Computed values

crystal  symmetry  functional  result
PtCo4  I4/m  GGA-PBEsol  unit cell volume 114.2 Å³; number of formula units Z 2; volume per atom 11.42 Å³
rock-salt SnAs  Fm-3m  DFT-LDA  volume of the unit cell (Z = 4) 181.9 Å³
Ti$_{6}$In$_{2}$O  P4/mmm  MS-B86bl  unit cell volume (Z = 1) 146.3 Å³
Hf$_{2}$AuAl  I4/mmm  GGA-PBEsol  unit cell volume (Z = 2) 146.0 Å³; volume per atom 18.25 Å³